Simulation summary

Cr23C6 in Fm-3m, cubic by LAK → lattice constant a 11.088 Å [experiment: a = 10.638 Å (cubic)]
GdAg2CrO4 in P-3m1, trigonal by r²SCAN+U shifted to the HSE06 gap → refractive index at long wavelengths 2.25, electronic permittivity 5.07, refractive index at 589 nm 2.35, birefringence at long wavelengths 0.124, birefringence at 589 nm 0.160, Abbe number 16
Cd2P3I in C2/c by r²SCAN shifted to the HSE06 gap → refractive index at 589 nm (along b) 3.36, refractive index at 589 nm (at 21° from a) 3.40, refractive index at 589 nm (at 31° from c) 3.45
Ti5VGa2 in P-4m2, tetragonal by r²SCAN + SOC → orbital moments (spins along c, V) -0.024 μB, orbital moments (spins along a, V) -0.021 μB
Ba3As2O8(01-12) covered by Cu2S(101) by r²SCAN+rVV10 → work of separation 0.610 J/m², shortest distance across 1.92 Å, interface dipole 1.67 eV
Cs2In3Cl5 in C2/m, monoclinic by r²SCAN+rVV10 → volume 33.4 Å³ per atom
MgRu2O6 in P42/mnm, tetragonal, (110) face by r²SCAN → surface energy 1.13 J/m²
CaLaAgTeSe2 in Cmcm by r²SCAN+rVV10 → bulk modulus 39 GPa
Fm-3m LaP(100) on R-3m RbSmO2(0001) by r²SCAN+rVV10 with HSE06 band edges (remark: 4f levels left out) → valence offset (film less substrate) 0.17 eV, conduction offset (film less substrate) -4.64 eV
amorphous Hf20.5Zr7.6Y5.7Si4.2O40.4N21.7 by r²SCAN+rVV10 (remark: a learned potential made the glass) → mean Born charge (Hf) 4.79 e, mean Born charge (N) -3.10 e, mean Born charge (O) -2.57 e, mean Born charge (Si) 3.43 e, mean Born charge (Y) 4.00 e, mean Born charge (Zr) 4.89 e
Ho3N2 in P-3m1, trigonal by r²SCAN+D4 → bulk modulus 112 GPa
NbTe2 in P63/mmc, hexagonal, 2D sheet, 3L by r²SCAN+D3(BJ) → cleavage energy 0.51 J/m²